Calculated properties

crystal; space group; system; lab value; method; remark; result
Au₃AgMg₄; #166; -; -; DFT-r2SCAN; -; "average atomic basin volume of magnesium from Bader analysis 5.8 Å3; average atomic basin volume of silver from Bader analysis 25.1 Å3; average atomic basin volume of gold from Bader analysis 30.9 Å3"
GaTi2SbO8; Immm; -; -; r2SCANh; -; "calculated min. direct gap 3.01 eV; calculated Eg^SOC 3.01 eV; calculated density 5.47 g/cm^3; energy relative to competing phases -1 meV/atom"
tetragonal MoB(001)/cubic KCl(100) interface; -; -; -; r2SCAN+rVV10 with HSE06 band edges; this method failed a lab check: a barrier's change between two metals on one substrate; "n-type Schottky barrier 2.03 eV; p-type Schottky barrier 4.56 eV"
AuNi₄Zr; #216; -; -; DFT-r2SCAN; -; "on-site magnetic moment m_Zr -0.07 μ_B; on-site magnetic moment m_Ni 0.21 μ_B"
In₂AgSr₂; #12; -; -; DFT-r2SCAN; -; "lightness (L*) 80; CIELAB a* -3; CIE 1976 b* coordinate 9; C*ab 9"
ordered CoSbTe₀.₂₅Se₀.₇₅; #146; -; -; DFT-r2SCAN; -; "hole eff. mass (directional harmonic avg.) 0.381 mₑ; maximum zone-centre phonon frequency ω_max of the modelled cell 283.1 1/cm"
Rh₂Sm; #227; -; a = 7.539 Å (MgCu2 type); B3LYP; -; unit-cell edge length a 7.647 Å
Pt₃MnLa₂Ge₄; #115; -; -; DFT-r2SCAN; -; K0 122 GPa
LaMn2Ni3; P6/mmm; (11-21) surface; -; DFT-r2SCAN; -; vacuum work function 3.55 eV
CuMgLa; #189; -; -; DFT-r2SCAN; -; "ε′(633 nm) -9.2; imaginary part of the dielectric constant at a wavelength of 633 nm 15"
PdNi₃Ti₃As₄; #6; -; -; DFT-r2SCAN; -; "plasma energy 1.03 eV; rms electron group velocity at EF 1.72 ×10⁵ m/s; resistivity–mean free path product (ρλ) 85.5 ×10⁻¹⁶ Ω m²; ωp,min 0.84 eV; highest plasma frequency ωp in any direction 1.13 eV; resistivity scaling figure of merit ρλ for the best axis 65.7 ×10⁻¹⁶ Ω m²"
SnAg₃Sc₄; #123; -; -; DFT-r2SCAN; -; DOS at the Fermi level (SOC included) 0.75 per eV per atom
PtVZr₂N; #123; -; -; DFT-r2SCAN; -; bulk resistivity times mean free path along the axis where the product is largest 168 ×10⁻¹⁶ Ω m²
ZrSe2; P21/m; -; -; DFT-r2SCAN; -; "elastic tensor component C11 95.8 GPa; elastic tensor component C12 50.2 GPa; elastic tensor component C13 47.9 GPa; elastic tensor component C22 99.8 GPa; elastic tensor component C23 33.4 GPa; elastic tensor component C33 153 GPa"
C₁₂H₁₄O₁₆Zn₃; #2; -; -; r2SCAN+rVV10; -; average electron effective mass 6.30 mₑ
Sr6N2Te3; I4/mmm; -; -; r2SCAN and r2SCAN+rVV10; -; static k value 15.1
PuLaS₃; #62; -; -; DFT-r2SCAN; -; "distance to the convex hull 0.0 meV/atom; E_coh per atom 5.55 eV atom⁻¹; calculated density 6.59 g/cm^3; formation enthalpy with spin-orbit coupling -2.331 eV atom⁻¹"
Cr₂Ag₂SbS₆; #12; T = 300 K; -; DFT-r2SCAN; -; "ω at 50% κph accumulation (100 nm grains) 79 1/cm; ω at 90% κph accumulation (100 nm grains) 175 1/cm"
Sr₅As₂OS; #123; -; -; r2SCAN+rVV10; -; "number of electrons in occupied 3p states per S atom 5.4; occupied S 3p band center relative to the valence band maximum -2.60 eV"
Ge₂ON₂; #36; N monovacancy; -; r2SCAN with HSE06 band edges; further charges may be stable; "zero-phonon energy for hole capture at a centre of charge 0 2.56 eV; reorganisation energy λ for hole capture by a centre of charge 0 1.18 eV; mean energy of the phonons coupled to hole capture by a centre of charge 0 47 meV; classical barrier ΔEb for non-radiative hole capture in the 0 charge state 0.40 eV; PL peak position for radiative hole capture by the 0 charge state 1.38 eV; emission linewidth at 300 K for hole capture by the 0 charge state 0.66 eV"
AlLuO₃; #62; T = 300 K; thermal conductivity 11 W/(m K) (perovskite, single crystal, undoped, approximate literature average); DFT-r2SCAN; -; "a-axis lattice thermal conductivity 10 W/mK; lattice contribution to the b-axis thermal conductivity 12 W/mK; lattice thermal conductivity κl in the c direction 12 W/mK"
Cu₂ZrCa; #123; -; -; DFT-r2SCAN; -; "number of electrons in occupied 4d states per Zr atom 3.4; occupied Zr 4d band centre relative to EF -2.08 eV; number of electrons in occupied 3d states per Cu atom 9.7; occupied Cu 3d band centre relative to EF -3.25 eV"
Al₄Au₂Hf₃; #12; -; -; DFT-r2SCAN; -; DOS at the Fermi level (SOC included) 0.41 per eV per atom
CaAl₂O₇B₂; #167; -; -; DFT-HSE06; -; calculated E_gap 6.59 eV